Calculated properties

Calculations on TiNb5C4 [R-3m] with r²SCAN yield a rigidity modulus of 139 GPa and a Young's modulus of 350 GPa.

With r2SCAN+rVV10, we obtain for C5H11Cl2O3V [P-1] a rigidity modulus of 7.6 GPa, a Young's modulus of 19.3 GPa, a ν of 0.27, a crystallographic density Dx of 1.86 g/cm3, a hydrostatic bulk modulus of 13.6 GPa and a universal elastic anisotropy index of 0.79.

With r²SCAN, we obtain for WC-type ZrSe [P-6m2] a rigidity modulus of 77.7 GPa and a Young's modulus of 193 GPa.

Calculations on SrLa2YS4 [P2/m] with r²SCAN yield a rigidity modulus of 45.1 GPa, a Young's modulus of 114 GPa, a ν of 0.26, a crystallographic density Dx of 4.90 g/cm3, a hydrostatic bulk modulus of 78.3 GPa and a universal elastic anisotropy index of 1.5.

Calculations on RbAsO2 [Pbcm] with r2SCAN+rVV10 yield a rigidity modulus of 15 GPa and a Young's modulus of 37 GPa.

Calculations on FePtSi [Pnma] with r²SCAN yield a rigidity modulus of 59 GPa and a Young's modulus of 157 GPa.

Calculations on Ga2(HPO3)3·4H2O [P21] with r²SCAN yield a rigidity modulus of 18.4 GPa, a Young's modulus of 45.7 GPa, a ν of 0.24, a crystallographic density Dx of 2.57 g/cm3, a hydrostatic bulk modulus of 26.3 GPa and a universal elastic anisotropy index of 2.8.

Calculations on InAl2CrSe6 [C2/c] with r²SCAN yield a rigidity modulus of 30.9 GPa, a Young's modulus of 79.8 GPa, a ν of 0.29, a crystallographic density Dx of 4.88 g/cm3, a hydrostatic bulk modulus of 63.0 GPa and a universal elastic anisotropy index of 0.39.